Simulation summary

| formula | space group | case | method | remark | ΔEf [eV] |
|---|---|---|---|---|---|
| orthorhombic Fe13Ga3 | Amm2, #38 | neutral v_Fe, site 4e at 0.5 0.25 0.28, Fe-rich | r2SCAN | - | 1.05 |
| monoclinic Nd2GeO5 | P2_1/c, #14 | neutral v_O, site 4e at 0.39 0.71 0.52, O-rich | r2SCAN | - | 3.42 |
| tetragonal Mg2TiPd9 | P4/mmm, #123 | neutral v_Pd (site 2 of 4), 48-atom cell, from the pure elements | PBEsol | - | 1.52 |
| tetragonal SrLaSi4 | I-4m2, #119 | neutral Sr_i, 30-atom cell, from the pure elements | optB88-vdW | doubtful: it includes the strain energy of another functional's geometry | 4.55 |
| tetragonal BaZnPF | P4/nmm, #129 | neutral v_P, P-rich | r2SCAN | - | 2.51 |
| L12-ordered Mn3Ir | - | neutral v_Mn, Mn-rich | r2SCAN | - | 2.06 |
| trigonal Ta5VC3 | P3m1, #156 | neutral Va_Ta (site 3 of 5), 36-atom cell, from the pure elements | r²SCAN+SOC | doubtful: it includes the strain energy of another functional's geometry | 5.05 |
| cubic AuSnTe | P2_13, #198 | neutral v_Sn, Sn-rich | r²SCAN+rVV10 | - | 1.36 |
| tetragonal TlCuF3 | I4/mcm, #140 | neutral v_Cu, 30-atom cell, from the pure elements | r²SCAN+SOC | doubtful: it includes the strain energy of another functional's geometry | 2.48 |
| orthorhombic LaYO3 | Ibca, #73 | neutral v_Y, site 8e at 0 0.25 0.28, Y-rich | r2SCAN | - | 12.68 |
| hexagonal ThIrAl | P-62m, #189 | neutral v_Ir, site 2d at 1/3 2/3 0.5, Ir-rich | r2SCAN | - | 2.73 |
| ScBiTe3 | - | neutral Sc_Bi in a sheet, 35-atom cell, from the pure elements | PBEsol | - | -2.55 |
| tetragonal Hf2Nb2CN3 | P4/mmm, #123 | neutral v_C, 32-atom cell, from the pure elements | MACE-MPA-0 (machine-learned potential) | - | 0.97 |
| hexagonal Ta6Ga5 | P6_3/mmc, #194 | neutral v_Ta (11-fold site), 44-atom cell, Ta-rich | HSE06 | doubtful: it includes the strain energy of another functional's geometry | 2.67 |
| monoclinic Al7P5As2 | Cm, #8 | neutral P_Al (site 2 of 7), 42-atom cell, from the pure elements | PBEsol+D3(BJ) | doubtful: it includes the strain energy of another functional's geometry | 2.63 |
| tetragonal Ca2Zn3Ga4Al | P-4m2, #115 | neutral Ca_i, 30-atom cell, from the pure elements | HSE06 | doubtful: it includes the strain energy of another functional's geometry | 2.91 |
| trigonal Sr3PtIn3Sn2 | P31m, #157 | neutral v_In, 27-atom cell, from the pure elements | PET-OMat-S (machine-learned potential) | - | 1.16 |
| trigonal RbNaPtF6 | P312, #149 | neutral F_i, 27-atom cell, from the pure elements | LDA | doubtful: it includes the strain energy of another functional's geometry | -0.32 |
| hexagonal TbMgAg | P-62m, #189 | neutral v_Ag, Ag-rich | r2SCAN | - | 1.17 |
| cubic Ti4As3 | I-43d, #220 | neutral v_Ti, 28-atom cell, As-rich | PBEsol | - | -0.07 |
| monoclinic LaAg6Al6 | C2/m, #12 | neutral v_Ag (site 1 of 3), 26-atom cell, from the pure elements | HSE06 | doubtful: it includes the strain energy of another functional's geometry | 0.72 |
| cubic Rb2NaInF6 | Fm-3m, #225 | neutral Rb_i, 30-atom cell, from the pure elements | r²SCAN+D3(BJ)-ATM | doubtful: it includes the strain energy of another functional's geometry | 3.66 |
| orthorhombic TiRhAs | Pnma, #62 | neutral v_Rh, Rh-rich | r2SCAN | - | 1.19 |
| rhombohedral Cd2Zn5Te7 | R3m, #160 | neutral v_Te (site 4 of 7), 42-atom cell, from the pure elements | OFR2 | doubtful: it includes the strain energy of another functional's geometry | 2.54 |